First-principles data

## a-O<sub>71.43</sub>Ta<sub>28.57</sub>, Br<sub>i</sub>, mean of the individual site values
hybrid DFT (HSE06) results
remark: this method missed its lab check; a learned potential made the glass
vertical level above valence band (charge 0 to +1): 0.62 eV
vertical level below conduction band (charge 0 to +1): 4.29 eV
vertical level above valence band (charge 0 to -1): 3.77 eV
vertical level below conduction band (charge 0 to -1): 1.12 eV
vertical level above valence band (charge -1 to 0): 0.56 eV
vertical level below conduction band (charge -1 to 0): 4.32 eV

## a-Al<sub>40</sub>O<sub>60</sub>, Au<sub>i</sub>, mean of the individual site values
hybrid DFT (HSE06) results
remark: this method missed its lab check; a learned potential made the glass
vertical level above valence band (charge +3 to +2): 2.71 eV
vertical level below conduction band (charge +3 to +2): 2.75 eV
vertical level above valence band (charge +2 to +1): 3.10 eV
vertical level below conduction band (charge +2 to +1): 2.36 eV
vertical level above valence band (charge 0 to +1): 1.61 eV
vertical level below conduction band (charge 0 to +1): 3.85 eV